Simulation summary

| compound | space group | functional | remark | result |
|---|---|---|---|---|
| LTT La2NiO4 | - | r²SCAN+U | - | net moment 0.00 μB/formula unit |
| rhombohedral SrPu(BO3)2 | R-3, rhombohedral | r²SCAN+U | - | magnetic moment 4.0 μB per formula unit |
| Si(BO3)Cl | Cc | r²SCAN+rVV10 | - | total magnetic moment 0.00 μB/formula unit |
| monoclinic Sr4Cu2O7 | P21/c, monoclinic | r²SCAN+U | - | total spin moment 0.00 μB/formula unit |
| tetragonal Ca3La2Fe2Nb2As2N6S | I4/mmm, tetragonal | PBEsol | - | magnetic moment 0.00 μB per formula unit |
| triclinic Sr16HgZr7O32 | P-1, triclinic | r²SCAN0 | the magnetic order is undecided | net magnetic moment 2.00 μB/formula unit |
| triclinic PbSnC4N2H16I4Br2 | P1, triclinic | optB86b-vdW | - | net magnetic moment per f.u. 0.00 μB |
| tetragonal NaTaN2 | I-42d, tetragonal | r2SCAN | - | total magnetic moment per formula unit 0.00 μB |
| trigonal Ir7Fe2 | P-31m, trigonal | r2SCAN | not the ground state | magnetic moment 6.54 μB/formula unit |
| CrNiSi2 | Pnma | r2SCAN | - | magnetic moment per formula unit 0.00 μB |
| hexagonal SnSeS | P63mc, hexagonal | r²SCAN+rVV10 | - | total magnetic moment 0.00 μB per formula unit |
| tetragonal LiBaInAs2 | I-4m2, tetragonal | HSEsol | - | total magnetic moment per formula unit 0.00 μB |
| hexagonal BaAg2 | P6/mmm, hexagonal | r2SCAN | - | total magnetic moment 0.00 μB/formula unit |
| GeSi8As7 | P2/m | r²SCAN0 | - | magnetic moment 0.00 μB/formula unit |
| L21 Co2FeIn | - | HSEsol | - | total spin moment 6.52 μB per formula unit |
| SrRuO3 | I4/mcm | RPBE | - | magnetic moment 1.86 μB/formula unit |
| cubic Zr6RhGa | F4132, cubic | OFR2 | - | total magnetic moment 0.00 μB/formula unit |
| rhombohedral Ce2Mg2Zn15 | R-3m, rhombohedral | r2SCAN | - | magnetic moment 0.00 μB/formula unit |
| cubic Mg4Ru7As6 | Im-3m, cubic | PBE | - | net moment 1.88 μB/formula unit |
| Fe3Ni2 | I4/mmm | SOGGA | - | net magnetic moment 8.58 μB/formula unit |
| hexagonal Zr3V3SiAs2 | P-62m, hexagonal | AM05 | another spin order may be lower | net magnetic moment per f.u. 3.25 μB |
| monoclinic Na2OsRuF12 | C2, monoclinic | PBEsol | another spin order may be lower | net moment 6.00 μB/formula unit |
| orthorhombic Hf3SiB4 | Pmmm, orthorhombic | r2SCAN | - | net magnetic moment 0.00 μB/formula unit |
| monoclinic Ca2ZnCoSi4O12 | C2, monoclinic | rVV10+U | another spin order may be lower | total magnetic moment 3.0 μB/formula unit |